First-principles data

hexagonal CuHf2Mg2P4 in P-6m2 was studied in DFT (r2SCAN), where its unit cell volume (Z = 1) equals 158.4 Å³ and its volume per atom equals 17.60 Å³.
orthorhombic Ni2Ti in Cmcm was studied in r2SCAN+rVV10, where its volume of the unit cell equals 143.9 Å³ and its number of formula units Z equals 4.
Within DFT (r2SCAN), MoOsSi in Pnma is found to have a conventional cell volume of 170.9 Å³ and a number of formula units Z of 4.
Within DFT-PBEsol, hexagonal Hg2Y in P6/mmm is found to have a volume of the conventional unit cell of 69.30 Å³ and a number of formula units Z of 1.
monoclinic AuKMgSe2 in P2/c was studied in optB86b-vdW, where its cell volume V (10 atoms) equals 270.3 Å³.
YMn2Si2 in I4/mmm was studied in DFT-PBEsol, where its unit cell volume equals 151.2 Å³ and its number of formula units Z equals 2.
monoclinic C6Nb3TaV2 in C2/m was studied in PET-OMAD-S (machine-learned potential), where its volume of the conventional unit cell equals 247.5 Å³, its number of formula units Z equals 2 and its volume per atom equals 10.31 Å³.
Within OFR2, hexagonal AuSb in P6_3/mmc is found to have a cell volume (Z = 2) of 92.70 Å³.
trigonal In2NiZr3 in P-3m1 was studied in DFT (r2SCAN), where its cell volume V (Z = 1) equals 122.2 Å³.
In4AlP3Sb2 in I-4m2 was studied in vdW-DF2, where its volume of the conventional unit cell (20 atoms) equals 626.9 Å³.
Within DFT (LDA), Na2SrO2 in P-3m1 is found to have a volume of the conventional unit cell (5 atoms) of 71.78 Å³.
Within HSEsol, rhombohedral Ac3SbSe3 in R3c is found to have a conventional cell volume (hexagonal axes, Z = 6) of 1264 Å³ and a volume per atom of 30.10 Å³.
orthorhombic ClHgI in Pmm2 was studied in HSE06+D3, where its unit cell volume equals 99.69 Å³ and its number of atoms in the cell equals 3.
BiGaO3 in Pm-3m was studied in optB88-vdW, where its cell volume V equals 59.96 Å³ and its number of formula units Z equals 1.
monoclinic Ca2SrTe3 in C2/c was studied in MACE-MPA-0 (machine-learned potential), where its conventional cell volume (24 atoms) equals 828.7 Å³.
monoclinic Mo2S8SnZr in P2/m was studied in r2SCAN+rVV10, where its cell volume V equals 246.7 Å³, its number of atoms in the cell equals 12 and its volume per atom equals 20.56 Å³.
trigonal CoCuGe2Hf2 in P3m1 was studied in DFT (r2SCAN), where its volume of the unit cell equals 93.90 Å³, its number of formula units Z equals 1 and its volume per atom equals 15.65 Å³.
tetragonal Al2Se4Zn in I-4 was studied in PET-OMAD-S+D3(BJ) (machine-learned potential), where its volume of the conventional unit cell (14 atoms) equals 315.2 Å³.
Within MACE-MPA-0 (machine-learned potential), trigonal Mg2Pb4S5Se in P3m1 is found to have a volume of the conventional unit cell of 385.2 Å³, a number of formula units Z of 1 and a volume per atom of 32.10 Å³.
rhombohedral Al5La9Se21 in R3 was studied in hybrid DFT (HSE06), where its conventional cell volume (hexagonal axes, 210 atoms) equals 5567 Å³.
Within DFT (r2SCAN), orthorhombic Cd2O4Pb in Pbam is found to have a unit cell volume (Z = 2) of 187.6 Å³.
Within r2SCAN+rVV10, orthorhombic PdRuSi3V in Pmm2 is found to have a volume of the unit cell (Z = 1) of 91.94 Å³.
Within hybrid DFT (HSE06), trigonal Ag2AlO4Sc in P-3m1 is found to have a unit cell volume (8 atoms) of 99.52 Å³.
wurtzite GaP in P63mc was studied in DFT-PBE, where its unit cell volume (4 atoms) equals 83.37 Å³ and its volume per atom equals 20.84 Å³.